Computed values

Within LDA, N2 Nb2 Ru1 Ti1 (space group Imm2) is found to have a density of states within about 0.2 eV of the Fermi level of 0.489 states/eV per atom.

Within r²SCAN+rVV10, Br2 Cs1 H1 (space group I4/mcm) is found to have a distance to the next valence band of 0.00 eV.

N2 Sn1 Ti3 (space group P6_3/mmc) was studied in r2SCAN, where its bulk modulus equals 182 GPa.

Within r2SCAN, Cu4 Mg8 Y1 (space group I4/mmm) is found to have a unscreened plasma energy of free electrons of 4.62 eV, a least unscreened plasma energy over polarisations of 4.48 eV, a lowest plasmon of 11.72 eV, a plasmonic quality −ε1/ε2 at 633 nm of 0.61, a sunlight absorbed by an opaque piece of 26 % and a daylight through a 10 nm film of 27 %.